First-principles data

r2SCAN+U predicts that TiAlFeO5 (Cmc2_1) has a separation of the two highest valence bands in the VBM spin channel of 0.00 eV.

r2SCAN+U gives UFrI6 (C2) a separation of the two highest valence bands in the VBM spin channel of 0.05 eV.

r2SCAN+rVV10 predicts that RuHF6 (P-1) has a separation of the two highest valence bands in the VBM spin channel of 0.38 eV.

r2SCAN gives NpLaLi2O2Se2 (P4mm) a separation of the two highest valence bands in the VBM spin channel of 0.00 eV.

r2SCAN+U predicts that TiMnBi2O6 (R3) has a separation of the two highest valence bands in the VBM spin channel of 0.05 eV.

r2SCAN predicts that BaCu3V2O10H2 (C2/m) has a separation of the two highest valence bands in the VBM spin channel of 0.16 eV.

r2SCAN+U predicts that VMg3O4 (P2/c) has a separation of the two highest valence bands in the VBM spin channel of 0.00 eV.

r2SCAN+U predicts that V13SrO18 (P1) has a separation of the two highest valence bands in the VBM spin channel of 0.01 eV.

r2SCAN+U+rVV10 gives Fe2MnBr8 (C2/m) a separation of the two highest valence bands in the VBM spin channel of 0.12 eV.

r2SCAN predicts that Tl2Cu(SeO4)2·6H2O Tutton's salt has a separation of the two highest valence bands in the VBM spin channel of 0.00 eV and an absolute VBM↑–VBM↓ separation of 0.59 eV.

r2SCAN+U predicts that GaFeCu2O4 (P-3m1) has a separation of the two highest valence bands in the VBM spin channel of 0.00 eV.

r2SCAN+U gives NbCrRa2O6 (Fm-3m) a separation of the two highest valence bands in the VBM spin channel of 0.22 eV.

r2SCAN+U predicts that FeCuK2Cl6 (Fm-3m) has a separation of the two highest valence bands in the VBM spin channel of 0.27 eV.

r2SCAN+U predicts that Ti2MgO4 (Imma) has a separation of the two highest valence bands in the VBM spin channel of 0.26 eV.

r2SCAN predicts that Tl3PdF6 (I4/m) has a separation of the two highest valence bands in the VBM spin channel of 1.23 eV.

r2SCAN+U predicts that Li2Mn3TeO8 (C2/c) has a separation of the two highest valence bands in the VBM spin channel of 0.39 eV.